{"compound": "cubic Ba2ZrMnO6", "space_group": "Fm-3m, No. 225", "method": "DD-PBE0", "remark": "not the ground state", "max. atomic spin moment ms [μ_B]": 2.823}
{"compound": "AgAsOS", "space_group": "P21", "method": "DFT (r2SCAN)", "bulk elastic modulus [GPa]": 21}
{"compound": "hexagonal AlAsO4 (aluminium arsenate)", "space_group": "P6_222, No. 180", "method": "G₀W₀@r²SCAN (with r²SCAN's spin-orbit coupling added)", "calculated min. direct gap (G0W0, incl. SOC) [eV]": 8.12, "calculated Eg,dir − Eg (G0W0+SOC) [eV]": 0.00}
{"compound": "tetragonal TiAu2", "space_group": "I4/mmm, No. 139", "method": "SCAN", "remark": "in its own antiferromagnetic order", "magnetization M [μB per atom]": 0.00}